Compound & Space group & System & Theory & Remark & Result \\
\hline
edgarbaileyite (Hg6Si2O7) & - & V_{O}, 4i position, fractional coordinates 0.19, 0, 0.88 & r2SCAN with HSE06 band edges & further charges may be stable & (2+/0) thermodynamic transition level above the valence band edge 0.79 eV; (2+/0) thermodynamic transition level below the conduction band edge 1.57 eV; (0/2−) thermodynamic transition level above the valence band edge 2.17 eV; (0/2−) thermodynamic transition level below the conduction band edge 0.19 eV \\
RbAl3P6O20 & C222_1, no. 20 & - & r2SCAN & - & conduction-band effective mass 0.52 m₀ \\
amorphous Ba0.7B0.3O1.15 on 4H-SiC & - & - & r2SCAN with hybrid band edges & a learned potential made the glass; this method failed a lab check: barrier for electrons & conduction band offset (insulator relative to the semiconductor) 0.026 eV \\
RbLi2ScAs2 & P-3m1, no. 164 & - & HSE03 & - & theoretical smallest valence-to-conduction band gap at the same k-point 1.438 eV \\
Ag3Zn2In & Pmmn, no. 59 & - & r2SCAN & - & compression modulus 88 GPa \\
Y3RhIr2In2Sn & Amm2, no. 38 & - & r2SCAN & - & Vzz(Rh) 6.00 ×10²¹ V/m²; EFG asymmetry (Rh) 0.17; Vzz(In) -2.63 ×10²¹ V/m²; EFG asymmetry (In) 0.24; size of the In NMR quadrupolar coupling CQ 49.1 MHz; maximum indium nuclear quadrupole resonance (NQR) frequency 8.14 MHz \\
OsRu on amorphous HfO2 & - & - & r2SCAN & a learned potential made the glass; this method failed a lab check: effective work function on HfO₂ & effective gate work function φm,eff 4.430 eV \\
Mn(SeO4)2 & C2/m, no. 12 & - & r2SCAN+rVV10 & - & electron effective mass for density of states calculations 4.9 m₀; effective density of states in the conduction band at 300 K 2.7e+20 per cm³; splitting between the lowest CB and the next like-spin CB 0.30 eV; mh* 6.6 m₀; density of states effective mass of holes 9.4 m₀; VB effective density of states at 300 K 7.2e+20 per cm³ \\
(110)-oriented Sc2BC2 surface & I4/mmm, no. 139 & - & r2SCAN & - & work function 3.22 eV \\
NaNdBr4 & P-1, no. 2 & - & r2SCAN & - & volume 31.6 Å³ per atom \\
ZrMo5 & C2/m, no. 12 & - & r2SCAN & - & formation energy -0.01 eV atom⁻¹ \\
Mg2PdIn5 & Cmcm, no. 63 & - & r2SCAN & - & volume 22.4 Å³ per atom \\